Calculated properties

Calculations on BiCuP2Se6 (R-3) with r2SCAN+rVV10 yield a Vzz(Bi) of 3.01 ×10²¹ V/m², a Bi-site field-gradient asymmetry parameter of 0.00, a Bi NQCC (absolute value) of 30.7 MHz, a highest Bi NQR frequency of 5.12 MHz, a Vzz(Cu) of 5.32 ×10²¹ V/m² and a Cu-site field-gradient asymmetry parameter of 0.00.